Computed values

cubic CaF$_{2}$, Na$_\text{Ca}$-V$_\text{F}$ / PBE0 / (+/0) thermodynamic transition level above the valence band edge: 1.12 eV / (0/-) thermodynamic transition level above the valence band edge: 8.72 eV / (-/2-) thermodynamic transition level above the valence band edge: 9.67 eV
C$_{7}$H$_{14}$N$_{4}$OS (P$\bar{1}$) / r²SCAN+rVV10 / average Bader charge of C: 0.34 e / average Bader charge of H: 0.15 e / average Bader charge of O: -0.78 e / average Bader charge of N: -0.90 e / average Bader charge of S: -0.06 e
HfMnRu$_{2}$ (P4/mmm) / r²SCAN / electric field gradient (EFG) V$_{zz}$ at hafnium nuclei: 0.37 ×10²¹ V/m² / Hf quadrupolar asymmetry parameter η$_{Q}$: 0.00 / magnitude of e²qQ/h at the Hf site: 30.2 MHz / highest Hf NQR frequency: 6.47 MHz / electric field gradient (EFG) V$_{zz}$ at manganese nuclei: 0.09 ×10²¹ V/m² / Mn quadrupolar asymmetry parameter η$_{Q}$: 0.00
CsRbAt$_{2}$O$_{6}$ (Pm) / r²SCAN / average Bader charge of Cs: 0.85 e / average Bader charge of Rb: 0.87 e / average Bader charge of At: 2.69 e / average Bader charge of O: -1.18 e
SnSTe (P6$_{3}$mc) / LDA (remark: doubtful: it relaxed to a cell whose proportions differ from the given one's by over 8%) / minimum optical phonon frequency ω$_{min}$ at the Γ point (imaginary modes negative): 33.34 cm-1
AgPa$_{2}$NbO$_{8}$ (I$\bar{4}$) / r²SCAN shifted to the HSE06 gap / zero-frequency electronic refractive index: 2.28 / optical permittivity ε$_{opt}$: 5.19 / n(589 nm): 2.37 / birefringence in the long-wavelength limit: 0.020 / 589 nm birefringence: 0.025 / Abbe number: 18
RbPaS$_{3}$ (Pm$\bar{3}$m), F$_\text{S}$, in the growth limit that most favours this defect / r²SCAN+rVV10 with HSE06 band edges / E$_{form}$ at the VBM (q = +1): -0.84 eV / E$_{form}$ at the VBM (q = 0): 0.67 eV
Fe$_{5}$Pd (Cmmm) / r²SCAN / electric field gradient (EFG) V$_{zz}$ at palladium nuclei: 3.47 ×10²¹ V/m² / Pd quadrupolar asymmetry parameter η$_{Q}$: 0.05 / magnitude of e²qQ/h at the Pd site: 55.4 MHz / highest Pd NQR frequency: 16.6 MHz
Rb2BaNpS4 (P2/m) / r²SCAN+rVV10 / electric field gradient (EFG) V$_{zz}$ at barium nuclei: -10.4 ×10²¹ V/m² / Ba quadrupolar asymmetry parameter η$_{Q}$: 0.98 / magnitude of e²qQ/h at the Ba site: 59.4 MHz / highest Ba NQR frequency: 34.1 MHz
LaPd$_{2}$Au (Pmma), (001) face, 6.8 Å thin film / SOGGA (remark: doubtful: it includes the strain energy of another functional's geometry) / surface energy σ: 1.13 J m-2
Sr$_{3}$Th$_{2}$HfP$_{6}$ (C2/m) / r²SCAN+rVV10 / distance between the nearest hafnium and phosphorus atoms: 2.73 angstrom / distance between the nearest thorium and phosphorus atoms: 2.89 angstrom / distance between the nearest strontium and phosphorus atoms: 3.04 angstrom
PtSiS (Pbca) / r²SCAN shifted to the HSE06 gap / calculated absorption threshold measured from the band-gap energy: 0.27 eV / photon energy at which the direct absorption coefficient reaches 10 μm⁻¹: 2.32 eV / direct-transition absorption coefficient α(589 nm): 1.7 per μm / limiting efficiency of a 0.5-micrometre-thick solar cell based on the direct absorption spectrum: 18.2 %
Fm$\bar{3}$m Al(110)/P6$_{3}$/mmc TiSe(10$\bar{1}$0), lattice match 2 / r²SCAN+rVV10 / work of separation per unit area: 0.923 J m-2 / shortest distance across the interface: 2.36 angstrom / work function difference (Al minus TiSe): 0.385 eV
As1 F1 I2 (Cm) / LDA (remark: doubtful) / calculated direct band gap: 2.112 eV
Sc$_{3}$Al$_{2}$N$_{5}$ (I$\bar{4}$m2) / HSE / mass density: 3.378 g/cm^3 / mean nearest-neighbor separation: 2.009 angstrom / lattice constant a: 3.298 angstrom / length of lattice vector c: 23.40 angstrom / average of the 4 shortest interatomic distances from the Al site: 1.932 angstrom
Na$_{6}$NiCl$_{8}$ (Fm$\bar{3}$m) / r²SCAN+U / electric field gradient (EFG) V$_{zz}$ at sodium nuclei: 0.37 ×10²¹ V/m² / Na quadrupolar asymmetry parameter η$_{Q}$: 0.60 / magnitude of e²qQ/h at the Na site: 0.933 MHz / highest Na NQR frequency: 0.494 MHz / electric field gradient (EFG) V$_{zz}$ at nickel nuclei: 0.00 ×10²¹ V/m²
WP (P$\bar{6}$m2) / r²SCAN / root mean square Fermi velocity: 7.48 10⁵ m/s / ω$_{p}$ (E ∥ a): 5.60 eV / b-axis plasma frequency: 5.60 eV / intraband plasma frequency for c-axis polarisation: 6.72 eV
VS (Cmcm) / r²SCAN / frequency-pressure slope of the highest phonon mode: 5.2 cm-1/GPa / mode Grüneisen parameter γ of the highest optical phonon: 1.41 / minimum Grüneisen coefficient of vibrational modes with wavenumbers of at least 50 cm-1: 1.27 / B: 96 GPa
Pm-3m SmRh(110) on I4/mmm SrGa4(101) / r²SCAN+rVV10 / work of separation per unit area: 2.31 J m-2 / shortest distance across the interface: 2.45 angstrom / work function difference (SmRh minus SrGa$_{4}$): -1.00 eV
BaGe$_{2}$O$_{5}$ (Cmce), Er$_\text{Ba}$ / r²SCAN with HSE06 band edges (remark: further charges may be stable) / number of unpaired non-4f electrons (q = +1): 0.00 / number of unpaired non-4f electrons (q = 0): 1
Ba5Ga5Sn (P-6m2) / r²SCAN / elastic constant C$_{11}$: 52.9 GPa / elastic constant C$_{12}$: 9.5 GPa / elastic constant C$_{13}$: 24.4 GPa / elastic constant C$_{33}$: 62.3 GPa / elastic constant C$_{44}$: 20.3 GPa
cubic double perovskite Sr$_{2}$AlNbO$_{6}$, +1.5% axial strain in the [111] direction / r²SCAN / minimum optical phonon frequency ω$_{min}$ at the Γ point (imaginary modes negative): 38.66 cm-1 / mean high-frequency relative permittivity: 4.238 / static refractive index n(0) averaged over directions: 2.059 / double refraction (n$_{e}$ − n$_{o}$): 0.010
La$_{4}$AuAl$_{3}$ (P4/mmm) / r²SCAN / shear modulus: 18.7 GPa / Young's modulus E: 50.3 GPa / transverse contraction ratio: 0.35 / mass density: 6.30 g/cm^3 / bulk modulus under hydrostatic loading: 54.2 GPa / universal elastic anisotropy index: 9.0
Sr$_{2}$IrPd$_{3}$Ga$_{4}$ (P$\bar{4}$m2) / r²SCAN / small-sphere absorption in water over the 400–700 nm range: 28 μm²/μm³ / small-sphere absorption in water over the 700–1350 nm range: 4.4 μm²/μm³
MgHfIrIn (F$\bar{4}$3m) / GGA-PBEsol / formation enthalpy: -0.37 eV/atom
Y$_{2}$PtSi (P2$_{1}$/m) / r²SCAN / real part ε$_{1}$ of the complex permittivity for 633 nm light: -1.3 / imaginary part of the dielectric constant at a wavelength of 633 nm: 19
MgSb$_{2}$F$_{12}$ (P$\bar{1}$) / r²SCAN+rVV10 / electron effective mass perpendicular to the ac plane: 0.77 m₀ / effective mass m$_{n}$* for electrons 3° away from [10$\bar{1}$]: 0.81 m₀ / effective mass m$_{n}$* for electrons 27° away from [101]: 0.83 m₀
MgCu$_{2}$SiSSe$_{3}$ (Cm) / GGA-PBEsol / calculated bandgap: 0.99 eV
Sr$_{6}$Mg$_{3}$Zn (P2$_{1}$/m) / r²SCAN / formation enthalpy: -0.03 eV/atom
Cu$_{2}$CoB$_{2}$O$_{6}$ (P2$_{1}$/c) / r²SCAN+U and HSE06 / ε(0): 7.1
AgI$_{3}$ (R$\bar{3}$m), pressurized to 1.5 GPa / vdW-DF2 / volume per atom: 41.1 Å^3/atom
α-Al$_{2}$O$_{3}$ (R$\bar{3}$c), C$_\text{Al}$-F$_\text{O}$ / HSE (remark: C_Al–F_O(-3) has rearranged away from the named sites; C_Al–F_O(-4) can rearrange into a lower defect; C_Al–F_O(-4) has rearranged away from the named sites; C_Al–F_O(-4) may not be converged; C_Al–F_O can rearrange into a lower defect) / (3-/4-) thermodynamic transition level above the valence band edge: 6.58 eV / (3-/4-) thermodynamic transition level below the conduction band edge: 1.52 eV